DFT results

## Ta$_2$NbCo$_9$ in R-3m
r²SCAN results
energy of formation: -0.06 eV/atom

## MgZnTeSe(01-18) slab in R3m
r²SCAN+rVV10 results
surface energy: 0.51 J/m2

## ScPd$_9$Ga$_2$ in P4/mmm
r²SCAN results
field gradient Vzz (Sc): -0.02 ×10²¹ V/m²
field gradient Vzz (Ga): -0.17 ×10²¹ V/m²
field gradient's asymmetry (Ga): 0.00
quadrupole coupling size (Ga): 0.710 MHz
highest NQR line (Ga): 0.355 MHz

## Sn$_4$SiGe$_3$ in Pmm2, +4.5% shear strain between [001] and [100]
PBEsol results
computed band gap: 0.00 eV

## TiGeO$_4$ in Cmmm, hole transport
HSE06 with spin–orbit coupling results
highest power factor over relaxation time (300 K): 5.5 ×10¹⁰ W/(m K² s)
highest power factor over relaxation time (600 K): 15 ×10¹⁰ W/(m K² s)
highest power factor over relaxation time (900 K): 28 ×10¹⁰ W/(m K² s)

## Sn(SCN)$_2$ (tin(II) thiocyanate) in P-1
r²SCAN+rVV10 results
highest phonon frequency: 2182 cm-1
highest longitudinal phonon frequency at gamma: 2182 cm-1
mean phonon frequency: 449 cm-1
Debye temperature of the mean phonon frequency: 861 K
widest phonon gap: 1224 cm-1
zero point energy: 83.5 meV/atom

## CaPd$_5$As$_2$(110) slab in Immm
r²SCAN results
surface energy: 0.96 J/m2

## MgPdTeO$_6$ in P-31c
r²SCAN results
energy above hull: 0.0 meV/atom
cohesive energy: 4.14 eV/atom
density: 5.83 g/cm³
formation energy with spin-orbit coupling: -1.339 eV/atom

## tetragonal barium titanate in P4mm, point defect Fe$_\text{Ba}$
HSE06 results
remark: By its imaginary polar vibration the perfect crystal would distort at 0 K, and these numbers are for the undistorted form
transition level above valence band (+2/+1): 0.61 eV
transition level below conduction band (+2/+1): 2.74 eV
transition level above valence band (+1/0): 1.75 eV
transition level below conduction band (+1/0): 1.60 eV

## Tl$_2$CrPuS$_4$ in P2/m
HSE06 results
computed least direct gap: 0.60 eV

## Ca$_2$Cu$_4$SnAs$_3$ in P-4m2
r²SCAN results
volume: 18.4 Å³/atom

## TiPtS2Se2 in P-3m1, at 6 GPa
r²SCAN+D3(BJ)+SOC results
volume: 18.1 Å³/atom